Simulation summary

With HSE06, we obtain for Au on Si's site in amorphous Si2N2O (mean over sites) (remark: this method failed its lab check in oxides; a learned potential made the glass; only 1 of 6 sites gave a value) an effective correlation energy U_eff at q = -1 of 1.29 eV.